When CuAl₃P₂Se₂ in P4̄m2, No. 115 is calculated with r2SCAN, the unit cell volume (8 atoms) is 168.5 Å³. When Ni₂Pd₄Cu₃In₃ in P3m1, No. 156 is calculated with SevenNet-l3i5 (machine-learned potential), the unit cell volume (12 atoms) is 181.8 Å³ and the volume per atom is 15.15 Å³. When NaPb₂ in P6/mmm, No. 191 is calculated with r2SCAN, the unit cell volume (3 atoms) is 89.67 Å³. When full-Heusler MnNi₂Sb is calculated with PET-OMat-S (machine-learned potential), the unit cell volume (Z = 4) is 221.6 Å³ and the volume per atom is 13.85 Å³.